Calculated properties

LDA gives MnFeNi₂P₂ [Pmn2₁, No. 31] (remark: another spin order may be lower) a total spin moment of 3.33 μB/formula unit.

r²SCAN+rVV10 gives CsZr₁₂Ge₁₂Sb₈Te₄ [I4/mmm, No. 139] a M_tot of 0.00 μB per formula unit.

r²SCAN gives ScMn₆Sn₆ [P6/mmm, No. 191] (remark: the magnetic order is undecided) a magnetic moment per formula unit of 0.00 μB.

r²SCAN gives AcAg₂Cd [Fm3̄m, No. 225] a magnetic moment of 0.00 μB per formula unit.

PBEsol gives CoAl₂ [P3̄m1, No. 164] a net magnetic moment of 0.40 μB per formula unit.

HLE17 predicts that Mn₂InAl [P4/mmm, No. 123] (remark: doubtful: the cells may differ in a second way, such as a distortion that only some of them made, so their differences needn't come from the stated change; another spin order may be lower) has a magnetic moment per formula unit of 6.54 μB.

r²SCAN+rVV10 gives UMn2C [P4/nmm] a total spin moment per formula unit of 2.2 μB.

r²SCAN predicts that V₂GaB₂ [Pmmn, No. 59] has a total spin moment of 0.00 μB/formula unit.

LDA predicts that NdMn₆Si₆ [P6/mmm, No. 191] (remark: another spin order may be lower) has a magnetic moment of 3.24 μB/formula unit.

r²SCAN gives KTaP2O6(P2O7) [P212121] a total magnetic moment of 0.00 μB per formula unit.

r²SCAN predicts that ScAuAl [P6̄2c, No. 190] has a magnetic moment of 0.00 μB/formula unit.

PBE+U gives RbCrTe₂O₈ [P321, No. 150] a total spin moment of 0.00 μB/formula unit.

r²SCAN+rVV10 gives CaMg₃Te₄ [R3̄m, No. 166] a magnetic moment of 0.00 μB/formula unit.

PBE+U predicts that Rb2BaV4O12 [P4/mmm] has a magnetic moment per formula unit of 0.00 μB.

r²SCAN predicts that Ca₄Sc₃N₅ [Immm, No. 71] has a magnetic moment per formula unit of 0.00 μB.

r²SCAN gives Y₂Nb₂O₇ [I4₁md, No. 109] a M_tot of 0.00 μB per formula unit.

r²SCAN gives Sr₂CaRhO₆ [P2₁/c, No. 14] a net magnetic moment of 0.00 μB/formula unit.

r²SCAN+D4 gives ScZr₂Cl₃ [C2/m, No. 12] a magnetic moment per formula unit of 0.00 μB.

r²SCAN+rVV10 predicts that Cs6HfS4 [P63mc] has a magnetic moment of 0.00 μB/formula unit.

r²SCAN gives TlAlO₃ [P6₃/mmc, No. 194] a M_tot of 0.00 μB per formula unit.

rev-vdW-DF2 predicts that hafnium dichloride [P6₃/mmc, No. 194] has a total magnetization per formula unit of 0.00 μ_B.

r²SCAN+rVV10 gives CsLiCrO4 [F-43m] a total spin moment per formula unit of 0.00 μB.

HSE12 predicts that HfRh2Fe [P4/mmm] (remark: not the ground state; doubtful: the cell isn't fully relaxed) has a total magnetic moment of 3.98 μB/formula unit.

PBEsol gives CoNi [Imma, No. 74] (remark: another spin order may be lower) a net magnetic moment of 2.25 μB per formula unit.